First-principles data

rhombohedral NiSnO3 (R3c, No. 161) by r²SCAN+U -> vibrational entropy S_vib at T = 50 K 3.5 J/(mol K), vibrational entropy S_vib at T = 100 K 17.5 J/(mol K), vibrational entropy S_vib at T = 200 K 54.0 J/(mol K), vibrational entropy S_vib at T = 298 K 88.0 J/(mol K), vibrational entropy S_vib at T = 600 K 163.0 J/(mol K), vibrational entropy S_vib at T = 1000 K 223.5 J/(mol K)
monoclinic MgAu2F8 (P21/c, No. 14) by r2SCAN meta-GGA -> vibrational entropy S_vib at T = 50 K 37 J/(mol K), vibrational entropy S_vib at T = 100 K 97 J/(mol K), vibrational entropy S_vib at T = 200 K 205 J/(mol K), vibrational entropy S_vib at T = 298 K 287 J/(mol K), vibrational entropy S_vib at T = 600 K 459 J/(mol K), vibrational entropy S_vib at T = 1000 K 594 J/(mol K)
MgCoSiO4 olivine by r²SCAN+U -> vibrational entropy S_vib at T = 50 K 2.8 J/(mol K), vibrational entropy S_vib at T = 100 K 18.9 J/(mol K), vibrational entropy S_vib at T = 200 K 63.7 J/(mol K), vibrational entropy S_vib at T = 298 K 105.7 J/(mol K), vibrational entropy S_vib at T = 600 K 203.7 J/(mol K), vibrational entropy S_vib at T = 1000 K 287.0 J/(mol K)
monoclinic RhSnTe (P21/c, No. 14) by r2SCAN meta-GGA -> vibrational entropy S_vib at T = 50 K 11.1 J/(mol K), vibrational entropy S_vib at T = 100 K 37.8 J/(mol K), vibrational entropy S_vib at T = 200 K 80.1 J/(mol K), vibrational entropy S_vib at T = 298 K 108.0 J/(mol K), vibrational entropy S_vib at T = 600 K 159.0 J/(mol K), vibrational entropy S_vib at T = 1000 K 197.1 J/(mol K)
Y3AgGeS7 (P63) by r2SCAN meta-GGA -> vibrational entropy S_vib at T = 50 K 36 J/(mol K), vibrational entropy S_vib at T = 100 K 118 J/(mol K), vibrational entropy S_vib at T = 200 K 263 J/(mol K), vibrational entropy S_vib at T = 298 K 366 J/(mol K), vibrational entropy S_vib at T = 600 K 565 J/(mol K), vibrational entropy S_vib at T = 1000 K 716 J/(mol K)
Ag2PdF5 (C2/c) by r2SCAN meta-GGA -> vibrational entropy S_vib at T = 50 K 37.6 J/(mol K), vibrational entropy S_vib at T = 100 K 97.6 J/(mol K), vibrational entropy S_vib at T = 200 K 192.8 J/(mol K), vibrational entropy S_vib at T = 298 K 260.0 J/(mol K), vibrational entropy S_vib at T = 600 K 391.2 J/(mol K), vibrational entropy S_vib at T = 1000 K 491.2 J/(mol K)
trigonal MgSnTeO6 (P-31c, No. 163) by r2SCAN meta-GGA -> vibrational entropy S_vib at T = 50 K 8.1 J/(mol K), vibrational entropy S_vib at T = 100 K 31.5 J/(mol K), vibrational entropy S_vib at T = 200 K 91.8 J/(mol K), vibrational entropy S_vib at T = 298 K 148.5 J/(mol K), vibrational entropy S_vib at T = 600 K 279.0 J/(mol K), vibrational entropy S_vib at T = 1000 K 387.0 J/(mol K)
monoclinic MnSbSe4 (C2/m, No. 12) by r²SCAN+rVV10 -> vibrational entropy S_vib at T = 50 K 27.6 J/(mol K), vibrational entropy S_vib at T = 100 K 81.6 J/(mol K), vibrational entropy S_vib at T = 200 K 165.6 J/(mol K), vibrational entropy S_vib at T = 298 K 221.4 J/(mol K), vibrational entropy S_vib at T = 600 K 323.4 J/(mol K), vibrational entropy S_vib at T = 1000 K 399.6 J/(mol K)